YScMgCo (P4mm) was studied in r2SCAN meta-GGA, where its interband ε2 (0.5 eV) equals 49, its interband ε2 (0.75 eV) equals 49, its interband ε2 (1 eV) equals 31, its interband ε2 (1.25 eV) equals 20, its interband ε2 (1.5 eV) equals 18 and its interband ε2 (2 eV) equals 16.